- CdZnInSn$_2$P$_5$ (C222, orthorhombic), temperature: 300: Boltzmann equation in PET-MAD, on a structure that the potential relaxed and DFT didn't average phonon thermal conductivity at 300 K from Boltzmann transport with an ML potential 17.57 W/(m·K), average isotopically pure lattice thermal conductivity at 300 K (BTE, machine-learning potential) 19.24 W/(m·K), mode-averaged relative phonon linewidth ⟨Γ/ω⟩ (MLFF + BTE, 300 K) 0.42 %, fractional four-phonon scattering rate Γ$_4$/Γ$_{tot}$ of heat-carrying phonons at 300 K from the Boltzmann transport equation (BTE) using an ML interatomic potential 17.0 %, MFP below which phonons contribute 50% of κ$_{lat}$ at 300 K (ML potential, BTE) 279.0 nm
- Fm-3m Ir(110) on Fddd Sc2S3(001): r2SCAN+rVV10 (remark: this method failed a lab check: work of separation) W$_{sep}$ 2.09 J/m²